We ran r2SCAN+U on FeB$_{2}$O$_{4}$ [P-1] (T = 600 K) and found that its median speed (heat carriers along the worst direction) is 2.6 km/s and its median lifetime (heat carriers along the worst direction) is 3.1 ps.

When SrCu$_{2}$(BO$_{3}$)$_{2}$ [I-42m] (T = 300 K) is calculated with r2SCAN, the median speed (heat carriers along the worst direction) is 1.6 km/s.

When Mg2Ga2Se2S3 [P-3m1] (at 300 K) is calculated with r2SCAN+rVV10, the median speed (heat carriers along the worst direction) is 1.1 km/s and the median lifetime (heat carriers along the worst direction) is 42 ps.

We ran r2SCAN on LaMnN$_{2}$ [Pmmn] (T = 600 K) and found that its median speed (heat carriers along the best direction) is 2.7 km/s and its median lifetime (heat carriers along the best direction) is 2.3 ps.